Calculated properties

Crystal; Functional; Unit cell volume [Å³]; Number of atoms in the cell
rock-salt calcium monoselenide; HSE06; 210.2; 8